Calculated properties

SnNi4Ca2As3 (P-4m2, #115) by DFT (r2SCAN) => bulk modulus B 104 GPa
Ta2Mg2O5 (P-1, #2) by DFT (r2SCAN) => enthalpy of formation -2.74 eV/atom
NbCuO3 (P21/c, #14) by r²SCAN + SOC (remark: The undoped crystal's own electrons and holes change the coefficient by 10 μV/K or more up to 10¹⁸ per cm³ at 600 K and up to 10²⁰ at 900 K, and the second set's often at heavier doping and lower temperature too. Those values, of which some even have their sign reversed, hang on the gap, and on giving electrons and holes the same relaxation time. r2SCAN usually makes a gap too narrow. HSE06 gives these bands a gap of 1.80 eV) => intrinsic σ/τ along the most conductive axis at 600 K 0.0070 ×10¹⁸ per Ω m s, intrinsic σ/τ along the most conductive axis at 900 K 0.18 ×10¹⁸ per Ω m s, undoped electrical conductivity over relaxation time along the second principal axis at 600 K 0.0069 ×10¹⁸ per Ω m s, undoped electrical conductivity over relaxation time along the second principal axis at 900 K 0.17 ×10¹⁸ per Ω m s, lowest principal conductivity over scattering time at 600 K without doping 0.0027 ×10¹⁸ per Ω m s, lowest principal conductivity over scattering time at 900 K without doping 0.086 ×10¹⁸ per Ω m s
Ag2MgGeSe4 (I-4, #82) by DFT (PBEsol) => minimum optical phonon frequency ω_min at the Γ point (imaginary modes negative) 19.08 cm^-1
IrIn2O6 (Pnnm, #58) by DFT (r2SCAN) => phonon band centre 354 cm^-1, Debye temperature from the mean phonon frequency 678 K, largest phonon band gap 47 cm^-1, ZPE 65.8 meV/atom, specific heat at constant volume at 298 K 0.331 J g⁻¹ K⁻¹
Ge6S5Te (C2/m) by SevenNet-0 (machine-learned potential) (remark: doubtful: it relaxed to a cell whose proportions differ from the given one's by over 8%) => minimum optical phonon frequency ω_min at the Γ point (imaginary modes negative) -78.31 cm^-1
RaU(PO4)2 (C2/c) by r²SCAN+U => number of 6d electrons per uranium atom in filled states 1.4, occupied U 6d band center relative to the valence band maximum -5.20 eV, number of 5f electrons per uranium atom in filled states 2.6, occupied U 5f band center relative to the valence band maximum -0.83 eV, number of 3p electrons per phosphorus atom in filled states 1.0, occupied P 3p band center relative to the valence band maximum -6.31 eV
SnAu3Mg4 (R-3m, #166) by DFT (r2SCAN) => enthalpy of formation -0.45 eV/atom
Fe4Pt5Al (P4/mmm) by r²SCAN + SOC => magnetization due to electron spin 1.20 T
Mn2ZnCs3Cl9 (R3m, #160) by r²SCAN+U+rVV10 => mean Bader basin volume V_Bader of Cs 35.7 Å3, mean Bader basin volume V_Bader of Zn 10.3 Å3, mean Bader basin volume V_Bader of Mn 11.0 Å3, mean Bader basin volume V_Bader of Cl 29.2 Å3
BeZnTe2 (I-42d, #122) by r²SCAN+rVV10 => mean atomic volume 25.1 Å³ per atom
DyCuSn (P63mc), holes by hybrid DFT (HSE06) => thermoelectric power at 300 K and a carrier density of 1e+18 cm⁻³ -10 μV K⁻¹, thermoelectric power at 300 K and a carrier density of 1e+19 cm⁻³ -10 μV K⁻¹, thermoelectric power at 300 K and a carrier density of 1e+20 cm⁻³ -10 μV K⁻¹, thermoelectric power at 300 K and a carrier density of 1e+21 cm⁻³ 2 μV K⁻¹
GaGeAsSe (P3m1) by r²SCAN+rVV10 => E_above_hull 29 meV/atom, cohesive energy per atom 3.57 eV/atom, mass per unit volume 5.03 g/cm3
NiS2O8 (R3, #146) by r²SCAN+U => computed direct band gap 0.37 eV
Sr3WO6 (tristrontium tungstate) (P21/c, #14) by DFT (r2SCAN) => m_e*[010] 0.84 m_0, electron effective mass at 9° from the a axis 1.0 m_0, electron effective mass at 9° from c* 1.8 m_0
Zn2Si2AsP3 (C2), interstitial H by hybrid DFT (HSE06) => ε(1−/1+) − E_v 1.16 eV, E_c − ε(1−/1+) 0.74 eV
Cd3AsCl3 (Pnma) by r²SCAN+rVV10 shifted to the HSE06 gap => computed E_onset − E_g 0.24 eV, photon energy at which the direct absorption coefficient reaches 10 μm⁻¹ 3.62 eV, direct optical absorption coefficient α at λ = 589 nm 0.00 per μm, ideal solar cell efficiency for a 0.5 μm thick absorber with direct absorption only 7.8 %
LaLi2NaBr6 (R3, #146) by r²SCAN+rVV10 shifted to the HSE06 gap => ordinary-ray index of refraction at a wavelength of 589 nm 1.82, refractive index n in the crystallographic c direction at λ = 589 nm 1.81
hexagonal tricobalt nitride by DFT (r2SCAN) => thermal pressure coefficient along the a axis at 300 K 5.4 MPa/K, compressive thermal stress along b per unit temperature rise in a fixed cell at 300 K 5.4 MPa/K, thermal pressure coefficient along the c axis at 300 K 5.8 MPa/K
sigma-AlTa2 by DFT (r2SCAN) => enthalpy of formation -0.30 eV/atom; vs experiment: formation enthalpy = -34.2 kJ/mol, or -0.118 eV/atom (298 K, Knudsen effusion mass spectrometry)
Ti2O9P2 (P-1, #2), electron transport by r²SCAN + SOC (remark: The electrons are so heavy that they may hop rather than move in bands, which the calculation assumes) => (S²σ/τ)_max at T = 300 K 3.5 ×10¹⁰ W/(m K² s), (S²σ/τ)_max at T = 600 K 5.5 ×10¹⁰ W/(m K² s), (S²σ/τ)_max at T = 900 K 5.8 ×10¹⁰ W/(m K² s)
Sr3Ni2Zn4 (C2/m) by DFT (r2SCAN) => enthalpy of formation -0.14 eV/atom
PtAgZn2 (Pmmm) by DFT (r2SCAN) => DOS at the Fermi level 0.28 per eV per atom
Al3Co2 (P-3m1, #164) by hybrid DFT (HSE06) => bulk modulus B 156 GPa
Ba3AlHO4 (Pnma) by DFT (r2SCAN) => bulk-to-shear modulus ratio 1.96, v_l 4.75 km/s, v_t 2.62 km/s, average sound velocity 2.92 km/s, T_Debye 336 K, minimum lattice thermal conductivity κ_min 0.83 W m⁻¹ K⁻¹
Ti2Sc2N3 (C2/m, #12) by DFT (r2SCAN) => EPC constant λ 0.34, proportion of the total e-ph coupling strength λ carried by the three lowest-lying branches 19 %, critical temperature for superconductivity 0.16 K, anisotropic superconducting transition temperature 1.1 K, superconducting transition temperature from the McMillan formula 0.19 K, superconducting transition temperature from the Allen–Dynes formula 0.19 K
VMnCuO4 (010) (Pnma, #62) by r²SCAN+U+rVV10 => surface IP 5.28 eV
AuTaTiC (R3m, #160) by DFT (r2SCAN) => magnitude of e²qQ/h at the Ta site 955 MHz, highest ν_NQR(Ta) 205 MHz, EFG asymmetry parameter η at the C site 0.00
Fe3Ti5 (P4/mmm, #123) by DFT (r2SCAN) => Ti-3d N(E_F) per eV per Ti atom 0.71, Fe-3d N(E_F) per eV per Fe atom 0.39
PrOI (praseodymium oxyiodide) (P4/nmm, #129), p-type carriers by hybrid DFT (HSE06) => (S²σ/τ)_max at T = 300 K 23 ×10¹⁰ W/(m K² s), (S²σ/τ)_max at T = 600 K 57 ×10¹⁰ W/(m K² s), (S²σ/τ)_max at T = 900 K 84 ×10¹⁰ W/(m K² s)
non-crystalline Zn0.63Sn0.37O1.37 by r²SCAN with HSE06's shift (remark: a learned potential made the glass) => refractive index at 633 nm 2.093
AuNb3Ta4 (Pmmm, #47) by DFT (r2SCAN) (remark: metallic, and in good metals electrons carry most of the heat) => bulk-to-shear modulus ratio 3.08, v_l 4.50 km/s, v_t 2.14 km/s, average sound velocity 2.41 km/s, T_Debye 275 K, minimum lattice thermal conductivity κ_min 0.72 W m⁻¹ K⁻¹